{"formula": "Zn4CdS5", "sg": "R3m", "xc": "PET-OMAD-S (machine-learned potential)", "unit cell volume (hexagonal axes) [Å³]": 607.7, "number of atoms in the cell": 30}
{"formula": "TaInO4", "sg": "F-43m", "xc": "DFT-LDA", "unit cell volume [Å³]": 692.5, "number of atoms in the cell": 24}
{"formula": "C6N6O3", "sg": "P21", "xc": "r2SCAN+D3(BJ)", "unit cell volume (Z = 2) [Å³]": 386.5}
{"formula": "Ti16Bi7LuO44", "sg": "P1", "xc": "r2SCANh", "unit cell volume [Å³]": 821.4, "number of formula units Z": 1}
{"formula": "Heusler InAu2Sc", "xc": "r2SCAN meta-GGA", "unit cell volume (Z = 4) [Å³]": 305.9, "volume per atom [Å³]": 19.12}
{"formula": "SrTiO3", "sg": "R-3", "xc": "MACE-MPA-0 (machine-learned potential)", "unit cell volume (hexagonal axes, 30 atoms) [Å³]": 406.6}
{"formula": "GaNaGe2O6", "sg": "C2/c", "xc": "r2SCAN meta-GGA", "unit cell volume (Z = 4) [Å³]": 456.0}
{"formula": "InCu3Rb2F12", "sg": "C2/m", "xc": "r2SCAN meta-GGA", "unit cell volume [Å³]": 553.3, "number of atoms in the cell": 36}
{"formula": "B11 ZrAg", "sg": "P4/nmm", "xc": "DFT (PBEsol)", "unit cell volume [Å³]": 77.48, "number of formula units Z": 2, "volume per atom [Å³]": 19.37}
{"formula": "NiFeMn2", "sg": "Pmm2", "xc": "MACE-MPA-0 (machine-learned potential)", "unit cell volume (4 atoms) [Å³]": 43.62}
{"formula": "TiSi", "sg": "Cmmm", "xc": "DFT (PBEsol)", "unit cell volume [Å³]": 56.49, "number of formula units Z": 2, "volume per atom [Å³]": 14.12}
{"formula": "Mg2AgZn2Hg", "sg": "C2/m", "xc": "WC", "unit cell volume (12 atoms) [Å³]": 212.0, "volume per atom [Å³]": 17.67}
{"formula": "Al3BN2Sb2", "sg": "P3m1", "xc": "HSE06 hybrid DFT", "unit cell volume [Å³]": 130.6, "number of formula units Z": 1, "volume per atom [Å³]": 16.33}
{"formula": "Ta5Nb3", "sg": "P4/mmm", "xc": "DFT (PBEsol)", "unit cell volume [Å³]": 141.1, "number of formula units Z": 1}
{"formula": "Eu6Mg23C", "sg": "Fm-3m", "xc": "PBE+U", "unit cell volume [Å³]": 3185, "number of atoms in the cell": 120, "volume per atom [Å³]": 26.54}
{"formula": "Co8MoNb2Ti", "sg": "P-4m2", "xc": "PET-OMat-S (machine-learned potential)", "unit cell volume [Å³]": 148.5, "number of formula units Z": 1}
{"formula": "LuLiOS", "sg": "P4/nmm", "xc": "r2SCAN meta-GGA", "unit cell volume (Z = 2) [Å³]": 120.1}
{"formula": "PbSO3", "sg": "P21/m", "xc": "SevenNet-0 (machine-learned potential)", "unit cell volume (Z = 2) [Å³]": 155.3}
{"formula": "InSbS2", "sg": "R3m", "xc": "r2SCAN+rVV10", "unit cell volume (hexagonal axes, 12 atoms) [Å³]": 307.2}
{"formula": "BaPbI", "sg": "R-3m", "xc": "vdW-DF-cx", "unit cell volume (hexagonal axes, Z = 6) [Å³]": 771.0}
{"formula": "BeCd6Se7", "sg": "R3", "xc": "r2SCAN meta-GGA", "unit cell volume (hexagonal axes, 42 atoms) [Å³]": 1126}
{"formula": "In4C", "sg": "P2/c", "xc": "r2SCAN meta-GGA", "unit cell volume [Å³]": 947.6, "number of atoms in the cell": 40}
{"formula": "Mg2Cs2Cl3I3", "sg": "Pm", "xc": "DFT (PBEsol)", "unit cell volume [Å³]": 347.0, "number of formula units Z": 1, "volume per atom [Å³]": 34.70}
{"formula": "Ni3Ag3Sn2", "sg": "P-4m2", "xc": "DFT-LDA", "unit cell volume (8 atoms) [Å³]": 116.9, "volume per atom [Å³]": 14.62}